Crystal  Space group  Method  Result
monoclinic ScAlCl6  No. 5  r2SCAN+rVV10  m*_h (11° off [101]) 1.2 m₀; m*_h (11° off [10−1]) 3.6 m₀; hole effective mass along b 7.0 m₀
YMoO4  C2/c  DFT-HSE06  size of the largest magnetic moment inside any molybdenum atomic sphere 0.47 Bohr magnetons